Computed values

Q: What does r²SCAN+rVV10 give for C14H10BrNS [P-1, no. 2]?
A: The B/G ratio is 2.49, the longitudinal elastic wave velocity (v_l) is 3.28 km s⁻¹, the transverse elastic wave velocity v_t is 1.68 km s⁻¹, the average elastic wave velocity v_m is 1.88 km s⁻¹, the T_Debye is 254 K and the minimum lattice thermal conductivity is 0.76 W/(m K).